Computed values

According to r2SCAN, Sc4Rh3 [R-3m, #166] has an absorption of a small sphere in water (400 to 700 nm) of 20 μm²/μm³ and an absorption of a small sphere in water (700 to 1350 nm) of 5.1 μm²/μm³.
At the r2SCAN level, naldrettite (Pd2Sb) shows an absorption of a small sphere in water (400 to 700 nm) of 19 μm²/μm³ and an absorption of a small sphere in water (700 to 1350 nm) of 4.3 μm²/μm³.
According to r2SCAN, Ta2IrB2 [Immm] has an absorption of a small sphere in water (400 to 700 nm) of 14 μm²/μm³ and an absorption of a small sphere in water (700 to 1350 nm) of 4.3 μm²/μm³.
At the r2SCAN level, HfTi2AlC [P4/mmm, #123] shows an absorption of a small sphere in water (400 to 700 nm) of 9.7 μm²/μm³ and an absorption of a small sphere in water (700 to 1350 nm) of 5.1 μm²/μm³.
At the r2SCAN level, CrZn4 [I4/m] shows an absorption of a small sphere in water (400 to 700 nm) of 14 μm²/μm³ and an absorption of a small sphere in water (700 to 1350 nm) of 3.9 μm²/μm³.
According to r2SCAN, Na2PdPb [C2/m, #12] has an absorption of a small sphere in water (400 to 700 nm) of 25 μm²/μm³ and an absorption of a small sphere in water (700 to 1350 nm) of 7.6 μm²/μm³.
According to r2SCAN, Rh6Zn5As [Immm, #71] has an absorption of a small sphere in water (400 to 700 nm) of 16 μm²/μm³ and an absorption of a small sphere in water (700 to 1350 nm) of 7.0 μm²/μm³.
According to r2SCAN, TaP2 [C2/m, #12] has an absorption of a small sphere in water (400 to 700 nm) of 7.1 μm²/μm³ and an absorption of a small sphere in water (700 to 1350 nm) of 2.7 μm²/μm³.
According to r2SCAN, La2Mg3Zn [R-3m] has an absorption of a small sphere in water (400 to 700 nm) of 22 μm²/μm³ and an absorption of a small sphere in water (700 to 1350 nm) of 4.0 μm²/μm³.
According to r2SCAN, Y3Ti3Rh9Si2 [P-62m, #189] has an absorption of a small sphere in water (400 to 700 nm) of 12 μm²/μm³ and an absorption of a small sphere in water (700 to 1350 nm) of 4.5 μm²/μm³.
According to r2SCAN+U, Sr3Fe2RuO9 [P-3m1] has an absorption of a small sphere in water (400 to 700 nm) of 12 μm²/μm³ and an absorption of a small sphere in water (700 to 1350 nm) of 7.6 μm²/μm³.
According to r2SCAN, Sc4PSe3 [I4/mmm, #139] has an absorption of a small sphere in water (400 to 700 nm) of 17 μm²/μm³ and an absorption of a small sphere in water (700 to 1350 nm) of 21 μm²/μm³.
According to r2SCAN, CaCu2Zn5 [Immm, #71] has an absorption of a small sphere in water (400 to 700 nm) of 18 μm²/μm³ and an absorption of a small sphere in water (700 to 1350 nm) of 1.7 μm²/μm³.
At the r2SCAN level, GdIr2B2 [Fddd, #70] shows an absorption of a small sphere in water (400 to 700 nm) of 12 μm²/μm³ and an absorption of a small sphere in water (700 to 1350 nm) of 9.4 μm²/μm³.
At the r2SCAN level, ScZrAu4 [P4/mmm] shows an absorption of a small sphere in water (400 to 700 nm) of 13 μm²/μm³ and an absorption of a small sphere in water (700 to 1350 nm) of 4.6 μm²/μm³.
At the r2SCAN+rVV10 level, CaRhBi2 [P4/nmm] shows an absorption of a small sphere in water (400 to 700 nm) of 24 μm²/μm³ and an absorption of a small sphere in water (700 to 1350 nm) of 4.7 μm²/μm³.